{"formula": "PtSnO", "sg": "P3m1", "xc": "DFT (LDA)", "remark": "doubtful: the cell is unstable against strain in DFT", "second-order elastic constant C11 [GPa]": 153.6, "second-order elastic constant C12 [GPa]": 133.1, "second-order elastic constant C13 [GPa]": 81.35, "second-order elastic constant C33 [GPa]": 123.4, "second-order elastic constant C44 [GPa]": -61.12}
{"formula": "Re3B", "sg": "#63", "xc": "BEEF-vdW", "remark": "from a calculation that gave no moduli", "second-order elastic constant C11 [GPa]": 579, "second-order elastic constant C12 [GPa]": 255, "second-order elastic constant C13 [GPa]": 252, "second-order elastic constant C33 [GPa]": 540, "second-order elastic constant C44 [GPa]": -35.5, "second-order elastic constant C66 [GPa]": 231}
{"formula": "TiNiCu2", "sg": "#129", "xc": "EAM (force field)", "remark": "doubtful: it relaxed to a cell whose proportions differ from the given one's by over 8%", "second-order elastic constant C11 [GPa]": 114.9, "second-order elastic constant C12 [GPa]": 117.6, "second-order elastic constant C13 [GPa]": 96.81, "second-order elastic constant C33 [GPa]": 119.8, "second-order elastic constant C44 [GPa]": 76.83}
{"formula": "Ca2NiGa3Al4", "sg": "#115", "xc": "DFT-r2SCAN", "remark": "doubtful: the cell is unstable against strain in DFT", "second-order elastic constant C11 [GPa]": 109.4, "second-order elastic constant C12 [GPa]": 46.73, "second-order elastic constant C13 [GPa]": 50.05, "second-order elastic constant C33 [GPa]": 137.8, "second-order elastic constant C44 [GPa]": -7.16}
{"formula": "Co2WAl2", "sg": "#139", "xc": "DFT-HSE06", "remark": "doubtful: the cell is unstable against strain in DFT", "second-order elastic constant C11 [GPa]": 91.36, "second-order elastic constant C12 [GPa]": 287.5, "second-order elastic constant C13 [GPa]": 98.90, "second-order elastic constant C33 [GPa]": 222.0, "second-order elastic constant C44 [GPa]": 85.51}
{"formula": "Ba2MgN6Ge6O6", "sg": "#148", "xc": "SevenNet-l3i5 (machine-learned potential)", "second-order elastic constant C11 [GPa]": 37.90, "second-order elastic constant C12 [GPa]": 24.77, "second-order elastic constant C13 [GPa]": -0.45, "second-order elastic constant C33 [GPa]": 32.98, "second-order elastic constant C44 [GPa]": 7.54}
{"formula": "ordered Cs0.5Li2.5Bi", "sg": "#156", "xc": "DFT-r2SCAN", "second-order elastic constant C11 [GPa]": 46.97, "second-order elastic constant C12 [GPa]": 10.83, "second-order elastic constant C13 [GPa]": 1.90, "second-order elastic constant C33 [GPa]": 29.20, "second-order elastic constant C44 [GPa]": -0.17, "Γ-point frequency of the computational cell's topmost phonon branch [cm^-1]": 430.4}
{"formula": "scheelite-type calcium tungsten oxide", "xc": "DFT (LDA)", "remark": "from a calculation that gave no moduli", "second-order elastic constant C11 [GPa]": 164, "second-order elastic constant C12 [GPa]": 87.4, "second-order elastic constant C13 [GPa]": 52.4, "second-order elastic constant C33 [GPa]": 148, "second-order elastic constant C44 [GPa]": 31.0, "second-order elastic constant C66 [GPa]": 29.6, "measured": "C11 143 GPa (single crystal, 293 K), C12 62.6 GPa (tetragonal, single crystal, 298 K), C13 50.4 GPa (single crystal, 293 K), C33 127 GPa (tetragonal, single crystal, 298 K), C44 33.5 GPa (tetragonal, single crystal, 298 K), C66 44.9 GPa (single crystal, 293 K)"}
{"formula": "V6Ga2C", "sg": "#139", "xc": "DFT-PBEsol", "remark": "doubtful: the cell is unstable against strain in DFT", "second-order elastic constant C11 [GPa]": 188.7, "second-order elastic constant C12 [GPa]": 245.9, "second-order elastic constant C13 [GPa]": 166.8, "second-order elastic constant C33 [GPa]": 275.3, "second-order elastic constant C44 [GPa]": 121.9}
{"formula": "CdZn2Ga", "sg": "#123", "xc": "PET-MAD-S 1.6 (machine-learned potential)", "second-order elastic constant C11 [GPa]": 55.39, "second-order elastic constant C12 [GPa]": 64.92, "second-order elastic constant C13 [GPa]": 60.82, "second-order elastic constant C33 [GPa]": 139.7, "second-order elastic constant C44 [GPa]": 12.36}
{"formula": "cesium tetrachlorocuprate(II) (Cs2CuCl4)", "sg": "#62", "xc": "DFT-PBEsol", "remark": "from a calculation that gave no moduli", "second-order elastic constant C11 [GPa]": 19.8, "second-order elastic constant C12 [GPa]": 6.7, "second-order elastic constant C13 [GPa]": 11.4, "second-order elastic constant C33 [GPa]": 22.2, "second-order elastic constant C44 [GPa]": -0.1, "second-order elastic constant C66 [GPa]": 2.4}
{"formula": "lithium indium oxide (LiInO2)", "sg": "#166", "xc": "SevenNet-l3i5 (machine-learned potential)", "remark": "doubtful: the cell is unstable against strain in DFT", "second-order elastic constant C11 [GPa]": 160.6, "second-order elastic constant C12 [GPa]": 59.37, "second-order elastic constant C13 [GPa]": 49.86, "second-order elastic constant C33 [GPa]": 240.0, "second-order elastic constant C44 [GPa]": -13.56}
{"formula": "inverse spinel NFO", "sg": "#74", "xc": "DFT-PBE", "remark": "in the model cell's axes, which needn't be the real crystal's", "second-order elastic constant C11 [GPa]": 259, "second-order elastic constant C12 [GPa]": 116, "second-order elastic constant C13 [GPa]": 131, "second-order elastic constant C33 [GPa]": 242, "second-order elastic constant C44 [GPa]": 65.2, "second-order elastic constant C66 [GPa]": 51.2}